DFT results

tetragonal B2 Fe1 W2 in P4/mbm | r²SCAN | bulk modulus 318 GPa
monoclinic C3 Sc2 W2 in C2/m | r²SCAN | abs. cross section per particle volume (small sphere in water, 400–700 nm) 16 μm²/μm³ | abs. cross section per particle volume (small sphere in water, 700–1350 nm) 6.0 μm²/μm³